Calculated properties

r2SCAN+D3(BJ)-ATM run on CsAlSe2 (C2/c, no. 15) finished: average ε∞ = 3.630, mean long-wavelength refractive index = 1.905